formula; space group; system; method; remark; result
monoclinic Cl5Pb2Rb; P21/c; -; optB88-vdW; -; ΔHf -1.6 eV per atom
tetragonal BHfO8SiTa; I-4m2; -; DFT (r2SCAN); -; magnetic moment per atom 0.0 μB/atom
orthorhombic Ce3NbO4S3; Pbam; -; DFT (r2SCAN); -; "fractional change in magnetic moment per fractional change in volume 0.08; bulk modulus 91.2 GPa"
trigonal Ga2Pd2ScSn; P-3m1; -; DFT (r2SCAN); -; "mean net atomic charge of Sc from Bader analysis 1.51 e; mean net atomic charge of Pd from Bader analysis -0.92 e; mean net atomic charge of Ga from Bader analysis 0.07 e; mean net atomic charge of Sn from Bader analysis 0.18 e"
LaMoO5; P21/c; holes; r2SCAN+SOC; The holes are so heavy that they may hop rather than move in bands, which the calculation assumes; "900 K Seebeck coefficient when doped to 1e+18 carriers per cubic centimeter 782 μV K⁻¹; 900 K Seebeck coefficient when doped to 1e+19 carriers per cubic centimeter 584 μV K⁻¹; 900 K Seebeck coefficient when doped to 1e+20 carriers per cubic centimeter 385 μV K⁻¹; 900 K Seebeck coefficient when doped to 1e+21 carriers per cubic centimeter 177 μV K⁻¹"
CuS2/6H-SiC(0001); -; -; r2SCAN with HSE06 band edges; this method failed its lab check; "n-type SBH 0.07 eV; p-type SBH 2.84 eV"
tetragonal MnNi2Pt; P4/mmm; -; DFT (r2SCAN); -; magnetic moment per atom 1.4 μB/atom
Cd6Se3TeS2; P31m; -; Stillinger-Weber (force field); -; "transverse acoustic velocity vT in polycrystalline form 2.399 km s⁻¹; Debye characteristic temperature from elastic data 262.4 K"
CuGaICl3; P1; -; r2SCAN+rVV10; -; energy separation ΔE to the next valence band 0.03 eV
Bi2Ge3O9; P63/m; Ta substituting for Ge, 1 in 6; HSE06+D3(BJ); -; "calculated width of the largest electronic gap close to EF 4.151 eV; calculated energy of the lowest unoccupied state relative to the highest occupied state 0.000 eV"
monoclinic C4H7BrINS2; Cc; -3% uniaxial strain along [100]; r2SCAN+rVV10; -; calculated direct band gap 2.837 eV
MoF4; P21/c; -; r2SCAN+U+rVV10; -; average volume per atom 13 A^3/atom
MgGa6; P4/mmm; -; DFT (r2SCAN); -; "shear modulus 15.0 GPa; Young's modulus (Y) 41.3 GPa; negative ratio of transverse to axial strain 0.38; crystal density 5.68 g cm⁻³; bulk modulus 58.2 GPa; Ranganathan–Ostoja-Starzewski anisotropy index 1.6"
chalcopyrite AlAs2In; -; Al interstitial (Al_i), in the growth that favours it most; r2SCAN+rVV10 with HSE06 band edges; -; defect formation energy with EF halfway between the VBM and CBM 3.07 eV
tetragonal AuTi3; P4/mmm; +1% biaxial strain in the (001) plane; hybrid DFT (HSE06); -; lowest optical-branch frequency at the BZ center (negative for an imaginary mode) 101.8 cm-1
L12 Ti3Al; Pm-3m; -; DFT (r2SCAN); -; "Drude plasma frequency 2.79 eV; Fermi velocity vF (rms) 2.26 ×10⁵ m/s"